DFT results

We ran r2SCAN on GdCu2Zn3 [P6/mmm] and found that its density of states at the Fermi level is 0.46 per eV per atom.
We ran r2SCAN on Tb3ReB7 [Cmcm] and found that its density of states at the Fermi level is 0.32 per eV per atom.